[r2SCAN] TaCaN₂ [P6₃/mmc, no. 194]: theoretical density = 8.61 g/cm³, energy relative to competing phases = 41 meV per atom, cohesive energy (E_coh) = 6.31 eV atom⁻¹, DOS at the Fermi level = 0.33 per eV per atom
[PBE] hafnium silicon telluride (HfSiTe) [Cmcm, no. 63]: theoretical density = 7.34 g/cm³, energy relative to competing phases = -16 meV per atom, cohesive energy (E_coh) = 5.17 eV atom⁻¹, DOS at the Fermi level = 0.23 per eV per atom; vs lab value: HfSiTe (P4/nmm): density = 8.47 g/cm³ (calculated from lattice parameters)
[r2SCAN] LuCo2P2 [I4/mmm]: theoretical density = 8.92 g/cm³, cohesive energy (E_coh) = 5.11 eV atom⁻¹, DOS at the Fermi level = 0.37 per eV per atom
[r²SCAN+U+rVV10] post-perovskite Mn2O3 [Cmcm]: theoretical density = 5.57 g/cm³, energy relative to competing phases = 82 meV per atom; vs lab value: Mn2O3 (bixbyite, Tl2O3 type, Ia-3): density = 5.032 g/cm³ (298 K, X-ray density)
[r2SCAN] HfLiCsS₃ [Cmcm, no. 63]: theoretical density = 4.72 g/cm³, energy relative to competing phases = 14 meV per atom, cohesive energy (E_coh) = 4.65 eV atom⁻¹
[r2SCAN] PdPuSi₃ [I4mm, no. 107]: theoretical density = 8.30 g/cm³, energy relative to competing phases = 53 meV per atom, cohesive energy (E_coh) = 4.85 eV atom⁻¹, DOS at the Fermi level = 0.85 per eV per atom
[r²SCAN+rVV10] TlS [P-62m]: theoretical density = 6.81 g/cm³, cohesive energy (E_coh) = 2.99 eV atom⁻¹; vs lab value: TlS (tetragonal, I4/mcm): density = 7.62 g/cm³
[r2SCAN] Ti2Ni-type CoHf₂: theoretical density = 12.91 g/cm³, energy relative to competing phases = 85 meV per atom, cohesive energy (E_coh) = 6.01 eV atom⁻¹, DOS at the Fermi level = 0.80 per eV per atom